First-principles data

When ScTiSbO6 in No. 163 (temperature: 300 K) is calculated with r2SCAN, the cubic forces at classical thermal displacements percent of harmonic is 14, the four phonon percent of heat carrying phonons scattering is 4 and the tunnelling percent of conductivity is 6. When RbNaWS4 in No. 11 is calculated with r2SCAN+rVV10, the electron mass (along b) is 0.60 m_e, the electron mass (at 12° from [10−1]) is 1.4 m_e and the electron mass (at 6° from [101]) is 2.3 m_e. We ran r2SCAN on Sr2Pt3GaSi4 in No. 115 and found that its states at the Fermi level is 0.34 per eV per atom. When Cs2LaCeS4 in No. 164 is calculated with HSE06, the calculated band gap is 2.92 eV. We ran r2SCAN on ZrPd3Ge2Si2 in No. 6 (using the ZrCo3Ge2Si2 cell parameters) and found that its calculated band gap is 0.00 eV. We ran r2SCAN+rVV10 on Ba5OSe4 in I4 and found that its field gradient Vzz (O) is -1.11 ×10²¹ V/m², its field gradient's asymmetry (O) is 0.00, its quadrupole coupling size (O) is 0.688 MHz, its highest NQR line (O) is 0.206 MHz, its field gradient Vzz (Se) is -2.77 ×10²¹ V/m² and its field gradient's asymmetry (Se) is 0.22. When La4ZnSi in No. 216 is calculated with r2SCAN, the nearest neighbours (La–Si) is 3.02 Å and the nearest neighbours (La–Zn) is 3.33 Å. When Ca2Sb2S5 in No. 14 is calculated with r2SCAN+rVV10 (remark: without LO-TO splitting), the highest zone-center phonon frequency is 351 cm⁻¹.